We ran r2SCAN on Hf2AuAl3 (Fmmm) and found that its unit cell volume is 849.6 Å³, its number of formula units Z is 8 and its volume per atom is 17.70 Å³.
We ran rMS-RPBEl on orthorhombic CuO3Sr2 (Immm) and found that its unit cell volume is 181.5 Å³ and its number of atoms in the cell is 12.
When cubic AgCo4MnTe8 (F-43m) is calculated with MACE-MPA-0 (machine-learned potential), the unit cell volume (Z = 4) is 1311 Å³ and the volume per atom is 23.41 Å³.
We ran r2SCAN+rVV10 on Cs3AuI2 (I4/mmm) and found that its unit cell volume is 639.3 Å³ and its number of atoms in the cell is 12.
We ran r2SCAN+rVV10 on NbICl3 (Imm2) and found that its unit cell volume is 567.4 Å³ and its number of atoms in the cell is 20.
When tetragonal MoNb2Zr (P4/mmm) is calculated with PET-OMat-S (machine-learned potential), the unit cell volume (Z = 1) is 75.07 Å³ and the volume per atom is 18.77 Å³.
We ran r2SCAN on Ca4TeSe3 (R-3m) and found that its unit cell volume (hexagonal axes) is 663.1 Å³ and its number of atoms in the cell is 24.
We ran r2SCAN+rVV10 on triclinic As3FO4 (P1) and found that its unit cell volume is 127.8 Å³ and its number of formula units Z is 1.